Simulation summary

[DFT (r2SCAN)] double perovskite Sr2CoOsO6 (I4/m, No. 87): theoretical density = 7.16 g cm⁻³, signed distance to the hull of all other phases (positive above) = -22 meV per atom, cohesive energy Ec = 5.45 eV atom⁻¹, electronic density of states at the Fermi level N(EF) = 0.41 per eV per atom
[PET-OMAD-S (machine-learned potential)] RhPtAl2 (P4/mmm, No. 123) (remark: without LO-TO splitting): highest-frequency Γ mode without LO–TO splitting = 384 cm⁻¹
[DFT (r2SCAN)] PtTe2 (P-3m1): magnetization M = 0.00 μB per atom
[PW91] ordered In0.5Ga0.5N (P-4m2, No. 115), -1.2% uniaxial strain along [001]: strain energy = 0.747 meV per atom, uniaxial tensile stress (negative in compression) = -1.374 GPa